Calculations on Na<sub>2</sub>VS<sub>2</sub>F (space group C2/m) (under 16 GPa pressure) with PBEsol+SOC yield a density of states within about 0.4 eV of the Fermi energy of 0.300 states/eV per atom, a largest on-site spin moment of 0.412 μ_B and a largest orbital moment magnitude on any atom of 0.006 μ_B.
With PBEsol, we obtain for a neutral Pd vacancy in Co3PdN (space group Pm-3m) (40-atom cell) a density of states within about 0.4 eV of the Fermi energy of 1.113 states/eV per atom, a spin polarisation near the Fermi level of -54.67 %, a net μ<sub>spin</sub> per cell of 38.98 μ_B and a largest on-site spin moment of 1.501 μ_B.
With HSEsol, we obtain for MoRh (space group Pmma) a density of states within about 0.4 eV of the Fermi energy of 0.475 states/eV per atom.
Calculations on Ba<sub>5</sub>InGa<sub>2</sub> (space group Fmmm) with r²SCAN yield a density of states within about 0.4 eV of the Fermi energy of 1.024 states/eV per atom.